First-principles data

SrNi2Ge (P6_3/mmc, #194), (10-10) surface plane, top layer SrNi2, then SrNi2 and, on the other side, top layer 2 Ge, then SrNi2 / r²SCAN / surface energy γ̄ (mean of top and bottom surfaces): 1.41 J/m2 / mean surface stress (fxx + fyy)/2 (tension positive): 0.0 N/m
MgHf2In3 (Cmmm, #65), (0 0 1) surface plane, top layer Hf2In, then MgIn2 and, on the other side, top layer MgIn2, then Hf2In / r²SCAN / surface energy γ̄ (mean of top and bottom surfaces): 1.38 J/m2 / mean surface stress (fxx + fyy)/2 (tension positive): 1.9 N/m
La5B2N6 (C2/m), (001) surface, ending in La over N and, on the other side, ending in N over La / r²SCAN / surface energy γ̄ (mean of top and bottom surfaces): 1.35 J/m2 / mean surface stress (fxx + fyy)/2 (tension positive): 0.0 N/m
PbGe(PO4)2 (C2/c, #15), (2 0 -1) surface plane, top layer a half-occupied layer of PbO2, then 2 O / r²SCAN / surface energy γ̄ (mean of top and bottom surfaces): 0.71 J/m2 / energy of occupied surface states above the valence band maximum: 0.73 eV / energy separation of unfilled surface states below the conduction-band bottom: 0.68 eV / mean surface stress (fxx + fyy)/2 (tension positive): 1.6 N/m
La4SnBi2 (I-42d), (001) surface, ending in 2 La over Sn and, on the other side, ending in 2 Bi over 2 La / r²SCAN+rVV10 / surface energy γ̄ (mean of top and bottom surfaces): 0.99 J/m2 / mean surface stress (fxx + fyy)/2 (tension positive): 0.5 N/m
CeSn3 (Pm-3m, #221), (1 0 0) surface plane, top layer 2 Sn, then CeSn and, on the other side, top layer CeSn, then 2 Sn / r²SCAN / surface energy γ̄ (mean of top and bottom surfaces): 0.72 J/m2 / mean surface stress (fxx + fyy)/2 (tension positive): 1.4 N/m
MgZnO2 (P3m1, #156), (10-10) surface plane, top layer MgO, then ZnO and, on the other side, top layer ZnO, then MgO / r²SCAN / surface energy γ̄ (mean of top and bottom surfaces): 1.31 J/m2 / energy of occupied surface states above the valence band maximum: 0.25 eV / mean surface stress (fxx + fyy)/2 (tension positive): -1.4 N/m
Yb2Pb (P6_3/mmc, #194), (0001) surface plane, top layer YbPb, then Yb and, on the other side, top layer Yb, then YbPb / r²SCAN / surface energy γ̄ (mean of top and bottom surfaces): 0.85 J/m2 / mean surface stress (fxx + fyy)/2 (tension positive): 0.6 N/m
ZnGa2SiAs4 (I-42m, #121), (1 1 0) surface plane, top layer Ga2As2, then ZnSiAs2 and, on the other side, top layer ZnSiAs2, then Ga2As2 / r²SCAN / surface energy γ̄ (mean of top and bottom surfaces): 0.75 J/m2 / energy separation of unfilled surface states below the conduction-band bottom: 0.73 eV / mean surface stress (fxx + fyy)/2 (tension positive): 0.7 N/m
NbCoSi (Pnma, #62), (1 0 0) surface plane, top layer Nb, then Nb and, on the other side, top layer Co, then Si / r²SCAN / surface energy γ̄ (mean of top and bottom surfaces): 3.15 J/m2 / mean surface stress (fxx + fyy)/2 (tension positive): 2.8 N/m
ZrIn3 (I4/mmm, #139), (0 0 1) surface plane, top layer ZrIn, then 2 In and, on the other side, top layer 2 In, then ZrIn / r²SCAN / surface energy γ̄ (mean of top and bottom surfaces): 1.16 J/m2 / mean surface stress (fxx + fyy)/2 (tension positive): 1.1 N/m
CaPdAl (Pbcm, #57), (0 0 1) surface plane, top layer Al, then CaPd and, on the other side, top layer CaPd, then Al / r²SCAN / surface energy γ̄ (mean of top and bottom surfaces): 1.13 J/m2 / mean surface stress (fxx + fyy)/2 (tension positive): 0.8 N/m